First-principles data

According to r2SCAN, VPdPt2 (I4/mmm, No. 139) has a Vzz at the Pd nucleus of -7.78 ×10²¹ V/m² and a (Vxx − Vyy)/Vzz at the Pd site of 0.02.

According to r2SCAN, LuAlSi (Cmcm, No. 63) has an optical dielectric constant (real part, 633 nm) of 5.2 and a dielectric loss factor ε″ at 633 nm wavelength of 26.

According to HSE06 with spin–orbit coupling, BaYAuTeSe2 (Cmcm, No. 63) has an a-axis electrical conductivity per relaxation time σ/τ of the undoped material at 900 K of 0.0021 ×10¹⁸ per Ω m s, a conductivity-to-relaxation-time ratio (undoped, b direction, 900 K) of 0.00020 ×10¹⁸ per Ω m s and an intrinsic σ/τ along c at 900 K of 0.00090 ×10¹⁸ per Ω m s.

At the r2SCAN shifted to the HSE06 gap level, YMoN3 (P21/m, No. 11) shows a n(589 nm) at 42° from the a axis of 2.80, a n (E ∥ b, λ = 589 nm) of 2.91 and a RI at 589 nm (22° from the c axis) of 3.07.

According to r2SCAN, Nb2Co3Ge (P63/mmc) has an interband contribution to ε2 at 3 eV of 19 and an interband contribution to ε2 at 5 eV of 9.8.

At the r2SCAN+U shifted to the HSE06 gap level, Sr3Ca5Mn7TiO24 (Cm, No. 8) shows a long-wavelength index of refraction of 2.53, a clamped-ion dielectric permittivity ε(∞) of 6.41, a real part of the complex refractive index at 589 nm of 2.84, a static electronic birefringence of 0.018, an optical birefringence at 589 nm of 0.047 and a photon energy at which the direct absorption coefficient reaches 1 μm⁻¹ of 2.50 eV.

At the r2SCAN level, YPd4CuSn2 (R-3m, No. 166) shows a Vzz at the Sn nucleus of 8.16 ×10²¹ V/m² and a (Vxx − Vyy)/Vzz at the Sn site of 0.00.

According to r2SCAN, CaHfWO6 (P-31c) has an O quadrupolar coupling constant CQ (absolute value) of 0.781 MHz and a highest O NQR frequency of 0.232 MHz.

According to r2SCAN+rVV10, CsNpGeI6 (C2) has a cohesion energy of 3.14 eV per atom, a theoretical density of 4.58 g/cm^3 and a spin-orbit-corrected formation energy per atom of -1.046 eV per atom.

According to r2SCAN, La3ReO6Cl3 (P63/m, No. 176) has a formation enthalpy of -3.00 eV per atom.

At the r2SCAN shifted to the HSE06 gap level, Sr4HgSn2 (R-3m, No. 166) shows a refractive index at 589 nm (E ⊥ c) of 3.30 and an index of refraction for c-polarized light (589 nm) of 3.43.

At the PBEsol level, Hf10Ga3PbSnC6 (P3m1, No. 156) shows a theoretical density of 11.77 g/cm^3, a formation energy with respect to competing phases of 36 meV per atom and an electronic density of states at the Fermi level N(EF) of 0.23 per eV per atom.

According to r2SCAN, Sr4Cu2Fe3O8Se2 (I4/mmm, No. 139) has a Vzz at the Cu nucleus of 1.39 ×10²¹ V/m², a (Vxx − Vyy)/Vzz at the Cu site of 0.00, a Cu quadrupolar coupling constant CQ (absolute value) of 7.39 MHz, a highest Cu NQR frequency of 3.69 MHz, a Vzz at the Se nucleus of -2.46 ×10²¹ V/m² and a (Vxx − Vyy)/Vzz at the Se site of 0.01.

According to r2SCAN, CaNb6Ga (Cmcm, No. 63) has a magnetic moment per atom of 0.00 Bohr magnetons per atom.

According to r2SCAN, CeRhPbH2 (P63/mmc, No. 194) has a H quadrupolar coupling constant CQ (absolute value) of 0.062 MHz and a highest H NQR frequency of 0.046 MHz.

According to r2SCAN, AgZnAl2 (R-3m, No. 166) has an optical dielectric constant (real part, 633 nm) of -18 and a dielectric loss factor ε″ at 633 nm wavelength of 25.